Within r2SCAN, MnGeO (Pmn21) is found to have a total spin moment of 3.97 μB per formula unit. K9Na3CdBe5F24 (No. 146) was studied in r2SCAN+rVV10, where its net magnetic moment equals 0.00 μB per formula unit. Within r2SCAN+rVV10, RbGeBr3 (rubidium germanium tribromide) (No. 161) is found to have a magnetic moment per formula unit of 0.00 μB. CrNb11O12 (I4/mmm) was studied in r2SCAN, where its total magnetic moment per formula unit equals 0.00 μB.